First-principles data

K4Co3F12 (P4/mmm, tetragonal)
functional: r²SCAN+U
D_calc: 3.51 g cm⁻³
signed distance to the hull of all other phases (positive above): 5 meV/atom

InGaN2 (P3m1, trigonal), -1% (0001) biaxial strain
functional: DFT (PBEsol)
isotropic aggregate V_S: 3.271 km s⁻¹
elastic Debye temperature θ_D: 461.3 K